Computed values

We ran r2SCAN with HSE06 band edges on Br vacancy in TbBi2O4Br (P4/mmm) (remark: 4f levels left out) and found that its transition level ε(0/+1) measured from the VBM is 2.27 eV and its transition level ε(0/+1) measured down from the CBM is 0.01 eV.
When Sc2Pd2Ag (P4/mbm, tetragonal) is calculated with DFT-r2SCAN, the CIE 1976 lightness is 74, the redness (a*) is 4, the CIE 1976 b* coordinate is 8 and the metric chroma C*_ab is 9.
We ran DFT-r2SCAN on MgTiRh2 (P4/mmm, tetragonal) and found that its occupation n_3d per Ti atom is 2.7, its mean energy of the filled titanium 3d states measured from the Fermi level is -3.00 eV, its occupation n_4d per Rh atom is 8.5 and its mean energy of the filled rhodium 4d states measured from the Fermi level is -3.06 eV.
We ran HSE06 + SOC on mobile holes (h⁺) in La2AlN3 (C2/c, monoclinic) and found that its thermopower at 900 K for a doping level of 1e+18 cm⁻³ is 776 μV/K, its thermopower at 900 K for a doping level of 1e+19 cm⁻³ is 578 μV/K, its thermopower at 900 K for a doping level of 1e+20 cm⁻³ is 380 μV/K and its thermopower at 900 K for a doping level of 1e+21 cm⁻³ is 193 μV/K.
We ran DFT-r2SCAN on Sr2Ni4SnGe3 (P-4m2, tetragonal) and found that its occupation n_4s per Ge atom is 1.6, its mean energy of the filled germanium 4s states measured from the Fermi level is -8.78 eV, its occupation n_4p per Ge atom is 3.3 and its mean energy of the filled germanium 4p states measured from the Fermi level is -3.02 eV.
We ran SOGGA on Cr2FeAl (Immm, orthorhombic) (remark: doubtful: it includes the strain energy of another functional's geometry) and found that its E_form is -0.15 eV atom⁻¹.
We ran r2SCAN + SOC on mobile holes (h⁺) in α-calcium pentafluoroaluminate (C2/c, monoclinic) (remark: The holes are so heavy that they may hop rather than move in bands, which the calculation assumes) and found that its thermopower at 600 K for a doping level of 1e+18 cm⁻³ is 847 μV/K, its thermopower at 600 K for a doping level of 1e+19 cm⁻³ is 649 μV/K, its thermopower at 600 K for a doping level of 1e+20 cm⁻³ is 451 μV/K and its thermopower at 600 K for a doping level of 1e+21 cm⁻³ is 254 μV/K.
We ran DFT-r2SCAN on Ti5Ni4Ru (P4/mmm, tetragonal) and found that its real part of the relative permittivity at 633 nm is 6.1 and its ε″(633 nm) is 11.
When the (110) surface of Rh2UO6 (P42/mnm) is calculated with DFT-r2SCAN, the surface IP is 5.56 eV.
When BiSbS3 (Pnma, orthorhombic) is calculated with DFT-HSE06, the electronic part of the relative permittivity (ε_el) is 11.0, the refractive index n is 3.31, the n_max − n_min is 0.664, the reflectance R (hν < E_g) is 0.287 and the optical polarizability is 22.7 Å³ per formula unit.
We ran r2SCAN + SOC on holes in wurtzite GaAs (P63mc) (remark: The undoped crystal's own electrons and holes change the coefficient by 10 μV/K or more up to 10¹⁸ per cm³ at 900 K, and the second set's often at heavier doping and lower temperature too. Those values hang on the gap, and on giving electrons and holes the same relaxation time. r2SCAN usually makes a gap too narrow. HSE06 gives these bands a gap of 1.23 eV) and found that its maximum S²σ/τ at 300 K is 4.2 ×10¹⁰ W/(m K² s), its maximum S²σ/τ at 600 K is 16 ×10¹⁰ W/(m K² s) and its maximum S²σ/τ at 900 K is 33 ×10¹⁰ W/(m K² s).
When ScZn2Ge2 (Cmcm) is calculated with DFT-r2SCAN, the E_form is -0.35 eV atom⁻¹.
We ran DFT-r2SCAN on BaLa2Ni (R3m) and found that its Ba 5d projected DOS at the Fermi level (states/eV per Ba atom) is 1.00, its La 5d projected DOS at the Fermi level (states/eV per La atom) is 0.98, its La 4f projected DOS at the Fermi level (states/eV per La atom) is 0.081 and its Ni 3d projected DOS at the Fermi level (states/eV per Ni atom) is 0.13.
We ran r2SCAN+U on Mn5(PO4)2(P2O7)2 (P21/c, monoclinic) and found that its nearest-neighbour P–O distance is 1.49 Å and its nearest-neighbour Mn–O distance is 1.87 Å.
We ran r2SCAN+U+rVV10 on Pb2Mn3O8 (C2/m, monoclinic) and found that its mean atomic volume is 13.0 A^3/atom.
We ran HSE06 + SOC on BiAuSeS (R3m, rhombohedral) and found that its 600 K thermoelectric power (TEP) without doping is -208 μV/K and its 900 K thermoelectric power (TEP) without doping is -114 μV/K.